P4/nmm NdSF(001) on Pm-3m BaSnO3(100) by r²SCAN+rVV10 => work of separation per unit area 1.26 J/m^2, d_min (film–substrate) 2.47 Å, interface dipole 0.572 eV
KBr (110) [Fm-3m] deposited on Zn2SnO4 (001) [Imma] [spinel (100)] by r²SCAN+rVV10 => work of separation per unit area 0.509 J/m^2, d_min (film–substrate) 2.43 Å, interface dipole -1.37 eV
Ga2AsP (100) [P-4m2] [zincblende (110)] deposited on Ga2O3 (100) [C2/m] by r²SCAN+rVV10 => work of separation per unit area 0.62 J/m^2, d_min (film–substrate) 2.00 Å, interface dipole 0.32 eV
LaNi2 (100) [Fd-3m] deposited on ZnP2 (001) [P43212] by r²SCAN+rVV10 (remark: this method failed a lab check: work of separation) => work of separation per unit area 2.18 J/m^2
R-3m Ti5Al2C3(0001) on P-4m2 Ga2AsP(100) [zincblende (110)] by r²SCAN+rVV10 (remark: this method failed a lab check: work of separation) => work of separation per unit area 3.24 J/m^2
R-3m Sb2Te3(0001) on Fm-3m CsH(100) by r²SCAN+rVV10 => work of separation per unit area 0.23 J/m^2, d_min (film–substrate) 3.79 Å, interface dipole 1.36 eV
PbBrF (001) [P4/nmm] deposited on Cu2CdSiTe4 (001) [I-42m] by r²SCAN+rVV10 => work of separation per unit area 0.422 J/m^2, d_min (film–substrate) 2.62 Å, interface dipole 0.244 eV
Fm-3m RbBr(100) on I-42d ZnSiAs2(100) by r²SCAN+rVV10 => work of separation per unit area 0.14 J/m^2, d_min (film–substrate) 3.46 Å, interface dipole -0.40 eV
CaHCl (001) [P4/nmm] deposited on La2O2Te (102) [I4/mmm] by r²SCAN+rVV10 => work of separation per unit area 0.223 J/m^2, d_min (film–substrate) 3.21 Å, interface dipole 0.0321 eV
MoS2 (0001) [R3m] deposited on PdF4 (110) [Fdd2], coincidence cell 2 by r²SCAN+rVV10 => work of separation per unit area 0.470 J/m^2, d_min (film–substrate) 2.71 Å, interface dipole -3.18 eV
ScPdSb (110) [F-43m] deposited on Sc2Si2O7 (010) [C2/m] by r²SCAN+rVV10 => work of separation per unit area 1.34 J/m^2, d_min (film–substrate) 2.07 Å, interface dipole 1.64 eV
Ta2N (10-10) [P-31m] deposited on Bi4Si3O12 (100) [I-43d] by r²SCAN+rVV10 (remark: this method failed a lab check: work of separation) => work of separation per unit area 2.97 J/m^2
Cu2MgSiS4 (010) [Pmn21] deposited on CdZnTe2 (100) [P-4m2] [zincblende (110)] by r²SCAN+rVV10 => work of separation per unit area 0.49 J/m^2, d_min (film–substrate) 2.63 Å, interface dipole 0.00 eV
interface between Y (0001) and ZrC (001) (rock salt structure) by r²SCAN+rVV10 => interface separation energy 2.59 J/m^2, work of adhesion Wad (at most 2γ_metal) 2.42 J/m^2, contact angle θ 0 degrees, interfacial spacing d 2.34 Å
As2Te3 (100) [C2/m] deposited on NdOBr (001) [P4/nmm] by r²SCAN+rVV10 => work of separation per unit area 0.20 J/m^2, d_min (film–substrate) 3.61 Å, interface dipole -0.08 eV
Mg2GeO4 (110) [Fd-3m] deposited on TiNiSn (110) [F-43m] by r²SCAN+rVV10 => work of separation per unit area 2.68 J/m^2, d_min (film–substrate) 1.85 Å
ZrH2 (101) [I4/mmm] deposited on Pb2ZrTiO6 (110) [I4mm] [perovskite (100)] by r²SCAN+rVV10 (remark: this method failed a lab check: work of separation) => work of separation per unit area 1.69 J/m^2
bilayer of ZrTe by r²SCAN+rVV10 (remark: this method failed a lab check: work of separation) => separation energy per unit area 0.489 J/m^2
Fddd TiSi2(010) on F-43m SiC(110) by r²SCAN+rVV10 (remark: this method failed a lab check: work of separation) => work of separation per unit area 2.94 J/m^2
Ca2GeO4 (100) [Pnma] deposited on Rb2SnCl6 (110) [Fm-3m] by r²SCAN+rVV10 => work of separation per unit area 0.525 J/m^2, d_min (film–substrate) 2.90 Å, interface dipole -1.25 eV
HfSi (110) [Pnma] deposited on HgPo (110) [Fm-3m] by r²SCAN+rVV10 => work of separation per unit area 1.71 J/m^2, d_min (film–substrate) 2.69 Å
TiN (100) [Fm-3m] deposited on ZnGeP2 (110) [I-42d] by r²SCAN+rVV10 (remark: this method failed a lab check: work of separation) => work of separation per unit area 1.06 J/m^2
Pm-3m SrHg(110) on Pmc21 AlGaN2(100) [wurtzite (11-20)] by r²SCAN+rVV10 (remark: this method failed a lab check: work of separation) => work of separation per unit area 1.33 J/m^2
Yb3Si5 (10-10) [P-62m] deposited on RhTe (10-11) [P63/mmc] by r²SCAN+rVV10 => work of separation per unit area 2.35 J/m^2, d_min (film–substrate) 2.28 Å, V_CPD -1.27 eV